Formula, Space group, Method, cv at 298 K [J/(g K)]
Ba2CaAl2As4, C2/m, r²SCAN+rVV10, 0.315
LaMg3As3, R-3, r²SCAN+rVV10, 0.372